Computed values

Q: What does r²SCAN with independent particles and r²SCANh's gap give for ZnInGaTe₄ (I4̄, no. 82) (gap: own, wavelength: 589, thickness: 500)?
A: The spread of the absorption onset energy E_onset between polarisations is 0.05 eV, the α(589 nm) is 2.20 per μm, the theoretical maximum solar cell efficiency for a film 500 nm thick is 22.0 % and the high-frequency dielectric constant ε∞ in the independent-particle approximation is 8.33.

Task: estimate the r²SCAN with independent particles and HSE06's gap result for TaBO₄ (I4₁/a, no. 88) (gap: HSE06, wavelength: 400, thickness: 500).
Answer: spread of the absorption onset energy E_onset between polarisations 0.28 eV, α(400 nm) 0.00 per μm, theoretical maximum solar cell efficiency for a film 500 nm thick 0.0 %, high-frequency dielectric constant ε∞ in the independent-particle approximation 4.87 and constringence 35.6

Task: estimate the r²SCAN with independent particles and HSE06's gap result for Mg₂ZnTe₃ (Cc, no. 9) (gap: HSE06, wavelength: 440, thickness: 500).
Answer: spread of the absorption onset energy E_onset between polarisations 0.02 eV, α(440 nm) 0.00 per μm, theoretical maximum solar cell efficiency for a film 500 nm thick 5.8 %, high-frequency dielectric constant ε∞ in the independent-particle approximation 5.79 and constringence 9.65